Simulation summary

[evGW0 from r2SCAN] lithium tin nitride LiSn2N3 (space group Cmc2_1): minimum direct band gap (evGW0) = 2.21 eV
[r2SCAN] Mo6SnPb (space group P4/mmm): electronic density of states near the Fermi level (within about 0.2 eV) = 0.903 states/eV per atom, Hill shear modulus = 51.00 GPa, VRH-averaged elastic modulus E = 141.9 GPa, elastic stiffness coefficient c11 = 351.8 GPa, elastic stiffness coefficient c12 = 104.4 GPa, elastic stiffness coefficient c13 = 193.5 GPa
[MACE-MPA-0 (machine-learned potential)] intermetallic Mg2NiCd (space group Fm-3m): lowest zone-center optical phonon frequency (negative if imaginary) = 75.72 cm^-1
[rMS-RPBEl] tungsten niobium telluride WNbTe4 (space group Cmm2): electronic density of states near the Fermi level (within about 0.2 eV) = 0.552 states/eV per atom
[r2SCAN+U] Tb2Co(SO4)2(TeO3)2 (space group P-1): single-crystal elastic constant C45 = 4.1 GPa, single-crystal elastic constant C46 = -4.2 GPa, single-crystal elastic constant C56 = 8.0 GPa
[r2SCAN+rVV10] Pm-3m Fe4N(111) on Pm-3m Cu3Au(111): work of separation W_sep = 3.89 J m-2, minimum distance across the interface d_min = 2.54 Å, work function difference (Fe4N minus Cu3Au) = -0.153 eV
[r2SCAN+rVV10] α-Ti2Se(100)/tetragonal MnF2(100) junction: minimum distance across the interface d_min = 2.10 Å, interfacial dipole = -0.29 eV
[PBEsol] Ca4SnAs (space group P4/mmm): lowest zone-center optical phonon frequency (negative if imaginary) = 89.53 cm^-1, phonon-limited basal-plane resistivity at 300 K = 40.99 micro-ohm cm, phonon resistivity ρph parallel to c at T = 300 K = 30.74 micro-ohm cm, dimensionless electron–phonon coupling λel-ph = 0.177, 300 K electron mean free path = 9.659 nm